Computed values

Within r²SCAN, Pd<sub>2</sub>Bi (Cmc2<sub>1</sub>, No. 36) is found to have a total DOS at the Fermi energy calculated with SOC of 0.26 per eV per atom.
The (111) surface of B2 YbRh (outermost layer half a layer of Rh, subsurface Yb) was studied in r²SCAN, where its tensile surface stress τ averaged over in-plane directions equals 2.0 N/m.
Within HSE06, Mg2ScPN4 (Pmn21) is found to have an electronic part of the relative permittivity (ε<sub>el</sub>) of 4.45, a n of 2.11, a refractive index anisotropy (Δn) of 0.082, a reflectance in the transparent region below the gap of 0.127 and an optical polarizability of 12.0 Å³ per formula unit.
The (0001) surface of KBi(BO3)2 (R-3) was studied in HSE06, as a correction to r²SCAN+rVV10, where its surface ionization potential from the HSE06 hybrid functional equals 5.50 eV.
The (001) surface of FeCoBe2 (I4/mmm) was studied in r²SCAN, where its surface energy γ equals 2.4 J/m^2.
Within r²SCAN+U, ZnMn2O6 (P-31m) (at 300 K) (remark: metallic, and in good metals electrons carry most of the heat; the lattice part leaves out scattering by electrons, so may be too high) is found to have a κ<sub>lat</sub> (a axis) of 8.5 W/m-K, a lattice thermal conductivity along the b axis of 8.5 W/m-K and a lattice thermal conductivity along the c axis of 3.8 W/m-K.
LaPd<sub>2</sub>Zn<sub>2</sub> (I4/mmm, No. 139) was studied in r²SCAN, where its C11 equals 119 GPa, its C12 equals 71.6 GPa, its C13 equals 94.7 GPa, its C33 equals 125 GPa, its C44 equals 20.7 GPa and its C66 equals 4.7 GPa.
Within r²SCAN, Ca<sub>4</sub>CeN<sub>4</sub> (C2/m, No. 12) (at a temperature of 600 K) is found to have a lattice thermal conductivity of 2.3 W/m-K, an isotope-pure lattice thermal conductivity (LTC) of 2.3 W/m-K, a κ<sub>ph</sub> with boundary scattering for 100 nm grains of 1.9 W/m-K, a thermal diffusivity of the lattice of 1.0 mm²/s, a C<sub>V</sub> of 2.24 MJ/(m³ K) and a heat-capacity-weighted relative anharmonic linewidth (% of phonon frequency) of 7.3.
YNi3Zn2 (Cmmm) was studied in r²SCAN, where its C11 equals 199 GPa, its C12 equals 94.5 GPa, its C13 equals 85.4 GPa, its C22 equals 197 GPa, its C23 equals 105 GPa and its C33 equals 242 GPa.
Ba<sub>2</sub>AlBiO<sub>6</sub> (Fm-3m, No. 225) was studied in MACE-MPA-0 (machine-learned potential), where its wavenumber of the lowest-lying optical phonon at the Brillouin zone centre (negative if imaginary) equals 94.53 cm⁻¹.
La12SnGe4S28 (P1) was studied in r²SCAN, where its mean Bader charge on lanthanum atoms equals 1.96 e, its mean Bader charge on tin atoms equals 1.63 e, its mean Bader charge on germanium atoms equals 1.44 e and its mean Bader charge on sulfur atoms equals -1.10 e.
Interstitial H in bismuth disulfide (C2/m, No. 12) was studied in r²SCAN+rVV10 with HSE06 band edges, where its (+1/-1) charge transition level above the VBM equals 1.24 eV and its (+1/-1) charge transition level below the CBM equals 0.45 eV.
LaNi3In6 (Pmmn) was studied in r²SCAN, where its principal EFG component V<sub>zz</sub> at the La site equals 8.73 ×10²¹ V/m², its η<sub>Q</sub>(La) equals 0.54, its magnitude of C<sub>Q</sub>(La) equals 43.5 MHz and its highest La NQR frequency equals 9.03 MHz.
CuBC4N4 (P-43m) was studied in GW (G₀W₀@r²SCAN), where its calculated E<sub>g</sub> (direct) equals 5.180 eV.
Within r²SCAN, the (011) surface of calcium diselenite (Pbca, No. 61) (outermost layer half a layer of O, subsurface half a layer of O and Se) is found to have a shift of the outer O atoms toward the vacuum, relative to the slab midplane of 0.14 Å.
La<sub>3</sub>CuO<sub>2</sub>S<sub>3</sub> (Pnma, No. 62) (at a temperature of 300 K) was studied in r²SCAN, where its median phonon group velocity (heat-carrying modes, κ<sub>max</sub> direction) equals 1.6 km/s and its median phonon lifetime (heat-carrying modes, κ<sub>max</sub> direction) equals 8.4 ps.